Computed values

With r²SCAN+rVV10, we obtain for Ba₁₂Pt₅In in C2/m a V/N of 46.6 A^3/atom.

With r²SCAN, we obtain for La3Mg2Rh3 in P63/mcm an electron count per formula unit in the interstitial region of 0.05.

Calculations on BaₓSr₁₋ₓZrO₃ (x = 0.5)/BaHfₓSn₁₋ₓO₃ (x = 0.75) on BaHf₀.₇₅Sn₀.₂₅O₃(001) with a dielectric-dependent hybrid + SOC yield an E_v(Ba₀.₅Sr₀.₅ZrO₃) - E_v(BaHf₀.₇₅Sn₀.₂₅O₃) of -0.004 eV, a theoretical bandgap of Ba₀.₅Sr₀.₅ZrO₃ of 5.494 eV and a theoretical bandgap of BaHf₀.₇₅Sn₀.₂₅O₃ of 5.987 eV.

With r²SCAN, we obtain for a LaFe₂H₆(0001) slab in P6/mmm a vacuum work function of 2.31 eV.

Calculations on Tl₂PbI₂Cl₂ in I4/mmm with r²SCAN shifted to the HSE06 gap + SOC yield a refractive index in the long-wavelength limit of 2.34, a high-frequency dielectric constant of 5.46, a RI at 589 nm of 2.68, a long-wavelength Δn of 0.310, a Δn(589 nm) of 0.403 and an absorption threshold for vertical transitions at α = 1 μm⁻¹ of 2.03 eV.

With r²SCAN + SOC, we obtain for CsNa(ClO₄)₂ in R3̄m a magnitude of the valence-band spin splitting of 0.00 meV, a spin-splitting coefficient α_VB of 0.00 eV Å, a conduction band spin-splitting energy of 0.00 meV and a spin-splitting strength α in the conduction band of 0.00 eV Å.

Calculations on defect chalcopyrite mercury thiogallate (evaluated at temperature T = 300 K) with r²SCAN yield a frequency below which phonons contribute 50% of κ_L of 26 cm^-1 and a frequency below which phonons contribute 90% of κ_L of 96 cm^-1.

Calculations on NTe₂O₇ in Pnma with r²SCAN+rVV10 yield an average QTAIM atomic volume of N of 5.2 Å^3, an average QTAIM atomic volume of Te of 17.1 Å^3 and an average QTAIM atomic volume of O of 15.0 Å^3.

With r²SCAN+rVV10, we obtain for TiP2O6F2 in P-3 (at 300 K) a median heat-carrier speed in the least thermally conductive direction of 2.1 km s⁻¹ and a median relaxation time of heat-carrying phonons along the lowest-κ direction of 16 ps.

Calculations on NbVP in P-62m with r²SCAN yield a colour parameter L* of 83, a CIE a* of -1, a b* of 3 and a chroma (C*_ab) of 4.

Calculations on Sr₂Pd₄AuAs₃ in P4̄m2 with r²SCAN yield a C_abs/V of a small sphere in water (400–700 nm) of 27 μm²/μm³ and a C_abs/V of a small sphere in water (700–1350 nm) of 8.8 μm²/μm³.

Calculations on the Ag 3d core level of α-silver gallium oxide in R3̄m (reference: silver, in space group 225) with r²SCAN yield an E_B measured from E_VBM of 367.56 eV, a shift in binding energy of -0.74 eV, an initial-state contribution to the binding energy shift of -1.48 eV and a final-state contribution to the core-level shift of 0.74 eV.

With r²SCAN, we obtain for Sr₂AlHO₃ in I4mm a V/N of 12.9 A^3/atom.

Calculations on GdCdIn₂ in Cmcm with r²SCAN yield a maximum local moment m_max of 7.23 Bohr magnetons, a saturation magnetisation μ_0M_s of 0.00 T, a magnitude of the spin polarization at the Fermi level of 0.00 % and a magnetic energy difference ΔE = E_other − E_FM (lowest-energy other order) of -31 meV per magnetic atom.

Calculations on CuZnSi₂O₆ in C2/c with r²SCAN+U yield a principal component of the electric field gradient at the copper site of 21.6 ×10²¹ V/m², an asymmetry parameter η of the Cu EFG tensor of 0.03, a magnitude of C_Q(Cu) of 115 MHz, a highest NQR transition frequency for Cu of 57.4 MHz, a principal component of the electric field gradient at the zinc site of -10.6 ×10²¹ V/m² and an asymmetry parameter η of the Zn EFG tensor of 0.32.

Calculations on Li₄MnO₄ in P1̄ with r²SCAN+U shifted to the HSE06 gap yield a theoretical excess of the optical onset over the energy gap of 0.33 eV, an absorption threshold for vertical transitions at α = 10 μm⁻¹ of 4.13 eV, an α at 589 nm (direct transitions only) of 0.00 per μm and a theoretical maximum power conversion efficiency of a 0.5 μm thick solar cell from direct absorption of 9.4 %.